First-principles data

Compound; Space group; Theory; Result
tetragonal ordered W₀.₅Mo₂.₅Pt; P4̄m2; DFT (PBE); computed VBM–CBM gap 0.00 eV
Zr6RhSb2; P-62m; r2SCAN meta-GGA; "ρ 7.57 g/cm^3; energy above the lowest-energy combination of other phases -38 meV per atom; cohesive energy (E_coh) 5.70 eV per atom; DOS at the Fermi level 0.62 per eV per atom"